Computed values

## Al<sub>5</sub>HgAg<sub>4</sub>Ba<sub>2</sub> (space group Amm2)
r²SCAN results
unit cell volume: 538.8 Å³
number of atoms in the cell: 24

## CaAgP (space group P-62m)
r²SCAN results
volume of the unit cell: 179.5 Å³
number of formula units Z: 3

## Sc2BeGe2 (space group Immm)
PBE results
unit-cell volume: 172.0 Å³
number of formula units Z: 2
volume per atom: 17.20 Å³

## KV<sub>2</sub>O<sub>13</sub>I<sub>3</sub> (space group Ima2)
r2SCANh results
volume of the unit cell (Z = 4): 1144 Å³

## In₂GaAlS₆ (space group R3)
MACE-MPA-0 (machine-learned potential) results
unit cell volume (hexagonal axes): 611.3 Å³
number of formula units Z: 3

## BiTeSe<sub>3</sub> (space group P2<sub>1</sub>/m)
PBEsol results
cell volume (10 atoms): 304.8 Å³

## Zr<sub>2</sub>CP (space group P-3m1)
PBEsol results
conventional cell volume (Z = 1): 61.10 Å³
volume per atom: 15.28 Å³

## NiHfAs (space group P6<sub>3</sub>/mmc)
PET-OMat-S (machine-learned potential) results
volume of the unit cell (Z = 2): 95.10 Å³